First-principles data

* MgGaAsS (space group R3m): HSE06 HSE06 conduction-band complexity factor 1.1, minimum eigenvalue of the electron effective mass tensor at the HSE06 level 0.09 mₑ, m_e* (HSE06, heaviest direction) 0.25 mₑ, minimum vertical separation between the two lowest conduction bands near the CBM (HSE06) 1.2 eV, assured n-type complexity factor calculated with the HSE06 hybrid functional 1.1, assured m*_DOS,e (HSE06) 0.12 mₑ